We ran DFT (r2SCAN) on orthorhombic CeN$_4$ThTi (No. 63) and found that its unit cell volume is 378.6 Å³ and its number of atoms in the cell is 28.
When MoO2 (Fd-3m) is calculated with DFT (r2SCAN), the conventional cell volume is 552.6 Å³ and the number of atoms in the cell is 48.